Compound & Space group & Method & Result \\
\hline
InAlMoO$_{6}$ & P4$_{2}$nm & r2SCAN & shear modulus 96.6 GPa; Young's modulus 251 GPa; Poisson ratio 0.30; density 5.67 g/cm³; hydrostatic bulk modulus 210 GPa; universal anisotropy index 1.1 \\
LaAuCd & P-62m & r2SCAN & density 9.84 g/cm³; energy above competing phases -29 meV/atom; cohesive energy 3.54 eV/atom; states at Fermi level 0.81 per eV per atom \\
CuNi$_{5}$S$_{8}$ & F-43m & r2SCAN & shear modulus 42.3 GPa; Young's modulus 112 GPa; Poisson ratio 0.32; density 4.77 g/cm³; hydrostatic bulk modulus 105 GPa; universal anisotropy index 0.18 \\
Ca$_{4}$RuIn & C2/c & r2SCAN & nearest neighbours (Ru–Ru) 2.77 Å; nearest neighbours (Ca–Ru) 2.96 Å; nearest neighbours (Ca–In) 3.27 Å \\